Compound & Space group & Method & Result \\
\hline
Na2PbRh2O6 & C2/m & r2SCAN & m$_{e}$* at 4° from the ab-plane normal 0.81 m_e; conduction-band effective mass normal to that direction 0.72 m_e \\
orthorhombic Ba$_{2}$MgPuS$_{5}$ & Cmc2$_{1}$ & r2SCAN+rVV10 & electron m* (∥ a) 5.4 m_e; b-axis electron effective mass 14 m_e; electron effective mass along [001] 40 m_e \\
monoclinic Rb$_{2}$Bi$_{2}$(SeO$_{3}$)$_{3}$F$_{2}$ & Cm & r2SCAN & CB effective mass m$_{e}$* at 14° from the a* direction 0.45 m_e; b-axis electron effective mass 0.54 m_e; effective electron mass at 14° to the c direction 1.1 m_e \\
tetragonal RbHoSe$_{4}$ & P4/nbm & r2SCAN+rVV10 & electron mass m* in the basal (ab) plane 0.35 m_e; electron effective mass along [001] 3.5 m_e \\
MoUCdO6 & P4_2nm, tetragonal & r2SCAN+U & electron mass m* in the basal (ab) plane 1.8 m_e; electron effective mass along [001] 34 m_e \\
tetragonal CaAg$_{2}$GeS$_{4}$ & I$\bar{4}$2m & r2SCAN & electron mass m* in the basal (ab) plane 0.20 m_e; electron effective mass along [001] 0.45 m_e \\
trigonal RbZnRuCl$_{6}$ & P312 & r2SCAN+rVV10 & electron mass m* in the basal (ab) plane 16 m_e \\
NaI3O8 & P-4 & r2SCAN & electron mass m* in the basal (ab) plane 1.7 m_e; electron effective mass along [001] 1.2 m_e \\
monoclinic RbNaBeCl$_{4}$ & P2$_{1}$/m & r2SCAN+rVV10 & effective electron mass at 17° to the c direction 0.41 m_e; CB effective mass m$_{e}$* at 17° from the a* direction 0.43 m_e; b-axis electron effective mass 0.44 m_e \\
monoclinic KNa$_{2}$Ni$_{2}$O$_{4}$ & P2$_{1}$/c & r2SCAN+U & b-axis electron effective mass 30 m_e \\
orthorhombic K$_{4}$Mg$_{2}$SnGe & Amm2 & r2SCAN & electron m* (∥ a) 0.13 m_e; b-axis electron effective mass 0.18 m_e; electron effective mass along [001] 0.36 m_e \\
monoclinic SrNiRuO$_{6}$ & C2 & r2SCAN+U & b-axis electron effective mass 2.5 m_e; CB effective mass m$_{e}$* at 8° from the a* direction 7.8 m_e; effective electron mass at 8° to the c direction 35 m_e \\
monoclinic FrAg$_{2}$CuSe$_{2}$ & C2/m & r2SCAN+rVV10 & b-axis electron effective mass 0.35 m_e; m$_{e}$* at 7° from [10$\bar{1}$] 0.44 m_e; m$_{e}$* at 13° from [101] 1.2 m_e \\
trigonal Na$_{2}$RhCuH$_{6}$ & P$\bar{3}$m1 & r2SCAN & electron mass m* in the basal (ab) plane 0.65 m_e; electron effective mass along [001] 0.35 m_e \\
orthorhombic KPaWO$_{6}$ & Imma & r2SCAN & electron m* (∥ a) 0.65 m_e; electron effective mass along [001] 1.1 m_e; b-axis electron effective mass 2.1 m_e \\
hexagonal Ca$_{3}$SiO$_{5}$ & P6$_{3}$mc & r2SCAN & electron mass m* in the basal (ab) plane 0.52 m_e; electron effective mass along [001] 0.48 m_e \\